DFT results

r2SCAN predicts that LaYbSn in I4/mmm has an energy above hull of 0.0 meV/atom, a cohesive energy of 3.87 eV/atom, a states at Fermi level of 0.38 per eV per atom, an unenhanced Sommerfeld coefficient of 2.70 mJ/(mol K²), a density of 7.38 g/cm³ and a formation energy with spin-orbit coupling of -0.801 eV/atom.
r2SCAN gives Ru2TiGa in P4/mmm an energy above hull of 15 meV/atom, a cohesive energy of 5.70 eV/atom, a states at Fermi level of 0.60 per eV per atom, an unenhanced Sommerfeld coefficient of 5.68 mJ/(mol K²) and a density of 9.58 g/cm³.
r2SCAN gives RuRh5Pt6 in Immm an energy above hull of 21 meV/atom, a cohesive energy of 5.64 eV/atom, a states at Fermi level of 1.32 per eV per atom, an unenhanced Sommerfeld coefficient of 37.2 mJ/(mol K²), a density of 17.02 g/cm³ and a formation energy with spin-orbit coupling of -0.016 eV/atom.
r2SCAN predicts that MgCu5In2 in P4/mmm, #123 has an energy above hull of 80 meV/atom, a cohesive energy of 3.27 eV/atom, a states at Fermi level of 0.24 per eV per atom, an unenhanced Sommerfeld coefficient of 4.56 mJ/(mol K²) and a density of 8.05 g/cm³.
r2SCAN gives NdMgSi2 in I41/amd, #141 an energy above hull of 0.0 meV/atom, a states at Fermi level of 0.24 per eV per atom, an unenhanced Sommerfeld coefficient of 2.24 mJ/(mol K²) and a density of 4.48 g/cm³.
r2SCAN gives Ba4SrAu4 in C2/m, #12 an energy above hull of 36 meV/atom, a cohesive energy of 3.32 eV/atom, a states at Fermi level of 0.69 per eV per atom, an unenhanced Sommerfeld coefficient of 14.58 mJ/(mol K²), a density of 6.58 g/cm³ and a formation energy with spin-orbit coupling of -0.679 eV/atom.
r2SCAN+rVV10 predicts that Ni2VSe4 in P-42m, #111 has an energy above hull of 105 meV/atom, a cohesive energy of 4.15 eV/atom, a states at Fermi level of 0.12 per eV per atom, an unenhanced Sommerfeld coefficient of 1.96 mJ/(mol K²) and a density of 5.14 g/cm³.
r2SCAN predicts that Ag7BiSe6 in R3 has an energy above hull of 88 meV/atom, a cohesive energy of 2.77 eV/atom, a states at Fermi level of 0.65 per eV per atom, an unenhanced Sommerfeld coefficient of 21.6 mJ/(mol K²), a density of 7.18 g/cm³ and a formation energy with spin-orbit coupling of -0.074 eV/atom.
r2SCAN predicts that Zr2Pt9Al in P4/mmm has an energy above hull of 0.0 meV/atom, a cohesive energy of 6.50 eV/atom, a states at Fermi level of 0.32 per eV per atom, an unenhanced Sommerfeld coefficient of 8.9 mJ/(mol K²), a density of 17.26 g/cm³ and a formation energy with spin-orbit coupling of -0.963 eV/atom.
r2SCAN gives ZrTi3 in Cmcm, #63 an energy above hull of 71 meV/atom, a cohesive energy of 4.86 eV/atom, a states at Fermi level of 0.87 per eV per atom, an unenhanced Sommerfeld coefficient of 8.20 mJ/(mol K²) and a density of 5.16 g/cm³.
r2SCAN gives Mn2Pd5Au5 in C2/m an energy above hull of 10 meV/atom, a cohesive energy of 3.97 eV/atom, a states at Fermi level of 0.29 per eV per atom, an unenhanced Sommerfeld coefficient of 8.2 mJ/(mol K²), a density of 14.12 g/cm³ and a formation energy with spin-orbit coupling of -0.305 eV/atom.
r2SCAN predicts that Ni2AuAl in Pmmn, #59 has an energy above hull of 72 meV/atom, a cohesive energy of 4.39 eV/atom, a states at Fermi level of 0.41 per eV per atom, an unenhanced Sommerfeld coefficient of 3.92 mJ/(mol K²), a density of 11.07 g/cm³ and a formation energy with spin-orbit coupling of -0.333 eV/atom.
r2SCAN+rVV10 gives AsSe5 in Cm an energy above hull of 87 meV/atom, a cohesive energy of 2.73 eV/atom, a states at Fermi level of 0.23 per eV per atom, an unenhanced Sommerfeld coefficient of 3.24 mJ/(mol K²) and a density of 5.30 g/cm³.
r2SCAN predicts that La3Ni3Al in Cmcm, #63 has an energy above hull of 14 meV/atom, a cohesive energy of 4.56 eV/atom, a states at Fermi level of 0.80 per eV per atom, an unenhanced Sommerfeld coefficient of 13.30 mJ/(mol K²) and a density of 6.84 g/cm³.
r2SCAN gives Sc4Ni2RhZn in R-3m, #166 an energy above hull of 17 meV/atom, a cohesive energy of 4.63 eV/atom, a states at Fermi level of 0.59 per eV per atom, an unenhanced Sommerfeld coefficient of 11.20 mJ/(mol K²) and a density of 5.83 g/cm³.
r2SCAN gives Mg2PtIn in P63/mmc, #194 an energy above hull of 0.0 meV/atom, a cohesive energy of 3.49 eV/atom, a states at Fermi level of 0.32 per eV per atom, an unenhanced Sommerfeld coefficient of 3.00 mJ/(mol K²), a density of 7.60 g/cm³ and a formation energy with spin-orbit coupling of -0.605 eV/atom.